Calculated properties

r2SCAN meta-GGA gives MnCo<sub>2</sub>Ga<sub>3</sub> (P4/mmm, tetragonal) a unit cell volume of 74.40 Å³ and a number of formula units Z of 1.

r2SCAN meta-GGA predicts that BiInO4 (Cmmm) has a conventional cell volume of 160.3 Å³ and a number of formula units Z of 2.

DFT (PBEsol) predicts that In5GaSbAs5 (Cm) has a unit cell volume of 679.0 Å³, a number of formula units Z of 2 and a volume per atom of 28.29 Å³.

DFT-LDA gives ZrTi<sub>2</sub>Zn<sub>2</sub>Sn<sub>2</sub> (Fmmm, orthorhombic) a volume of the unit cell of 487.9 Å³ and a number of formula units Z of 4.

r2SCAN meta-GGA gives La<sub>5</sub>Ga<sub>2</sub>O<sub>2</sub> (Ima2, orthorhombic) a volume of the conventional unit cell (36 atoms) of 966.2 Å³.

DFT-LDA gives Ga<sub>2</sub>PAs (P-4m2, tetragonal) a conventional cell volume of 169.3 Å³ and a number of atoms in the cell of 8.

r2SCAN meta-GGA predicts that In<sub>2</sub>PAs (Pmc2<sub>1</sub>, orthorhombic) has a unit-cell volume of 216.6 Å³ and a number of formula units Z of 2.

r2SCAN meta-GGA predicts that Ti<sub>8</sub>Co<sub>16</sub>Ga<sub>3</sub>Ge<sub>4</sub>C<sub>2</sub> (R-3m, rhombohedral) has a cell volume V (hexagonal axes, Z = 3) of 1173 Å³.